Ba3Lu2Y2O9 in R3, no. 146 by r2SCAN => bulk elastic modulus 116 GPa
Rb5Zr4F21 in P2_1, no. 4 by r²SCAN+rVV10 => bulk elastic modulus 33 GPa
Pt2GeBi3 in Pm by r²SCAN+rVV10 => bulk elastic modulus 100 GPa
TaWCo6 in P4/mmm by EAM (force field) => bulk elastic modulus 213 GPa
Mo3Au2 in I4/mmm by r2SCAN => bulk elastic modulus 193 GPa
(BF3)(SOF2)(CF4)2 in P1, no. 1 by r²SCAN+D4 => bulk elastic modulus 7 GPa
MgPt2Si in Cmcm by r2SCAN => bulk elastic modulus 157 GPa
MgCO3·5H2O in P-1, no. 2 by r²SCAN+rVV10 => bulk elastic modulus 26 GPa
Ba3Si2B6O16 in P-1, no. 2 by r2SCAN => bulk elastic modulus 87 GPa
YbGe2As2 in R-3m, no. 166 by r²SCAN+D4 => bulk elastic modulus 56 GPa
CoAl(BO3)2 in R32, no. 155 by r2SCAN => bulk elastic modulus 234 GPa
Nb7Rh in R-3m, no. 166 by r2SCAN => bulk elastic modulus 190 GPa
Sr2CuNiN2 in Pmmm by r2SCAN => bulk elastic modulus 97 GPa
HgZn4S3Se2 in Imm2, no. 44 by PBEsol => bulk elastic modulus 69 GPa
K2CdCl2Br2 in I4/mmm, no. 139 by PET-OMat-S+D3(BJ) (machine-learned potential) => bulk elastic modulus 22 GPa
CaZn in Pm-3m, no. 221 by r2SCAN => bulk elastic modulus 37 GPa
TiTa2Nb2 in C2/m, no. 12 by PBEsol => bulk elastic modulus 177 GPa
MgGa2HfO6 in R3, no. 146 by MACE-MPA-0 (machine-learned potential) => bulk elastic modulus 159 GPa
HoNiGe in Pnma by r2SCAN => bulk elastic modulus 117 GPa
Pd5Au2O8 in P41212 by PBEsol => bulk elastic modulus 133 GPa
TaVNi8 in Pmmm, no. 47 by SevenNet-l3i5 (machine-learned potential) => bulk elastic modulus 198 GPa
MgZn2Cr3O8 in R-3m, no. 166 by r²SCAN+U => bulk elastic modulus 189 GPa
YZrNi2P2 in P6_3/mmc, no. 194 by r2SCAN => bulk elastic modulus 155 GPa
Ba4Cu3Zn in Pmm2 by r2SCAN => bulk elastic modulus 12 GPa
Ba5Pd4Cu4 in Immm, no. 71 by r²SCAN+rVV10 => bulk elastic modulus 44 GPa
Pd2InTe in P2_1/c, no. 14 by r2SCAN => bulk elastic modulus 84 GPa
rock-salt SrO by r2SCAN => bulk elastic modulus 94 GPa; vs observed: bulk modulus = 91 GPa (halite, 298 K, isothermal)
Y4Sc2C3S3 in C2/c, no. 15 by r2SCAN => bulk elastic modulus 115 GPa
Zn2Si2As3Sb in C2, no. 5 by r2SCAN => bulk elastic modulus 71 GPa
PbO2 in I41/amd by r2SCAN => bulk elastic modulus 112 GPa; vs observed: PbO2 (III): bulk modulus = 223 GPa
CaP4 in P2_1/c, no. 14 by PET-OMAD-S+D3(BJ) (machine-learned potential) => bulk elastic modulus 53 GPa
SnCSi6 in Pmm2, no. 25 by LDA => bulk elastic modulus 96 GPa